Calculated properties

1. Ca6RuO8 [Fm-3m]: r2SCAN mean local plus induced spin moment per Ru atom 1.98 μB
2. KHgPdF6 [C2]: r2SCAN mean local plus induced spin moment per Pd atom 1 μB
3. EuHCl [P4/nmm]: r2SCAN+U mean local plus induced spin moment per Eu atom 6.99 μB
4. MnAl2I4Br4 [C2/m]: r2SCAN+U+rVV10 mean local plus induced spin moment per Mn atom 5 μB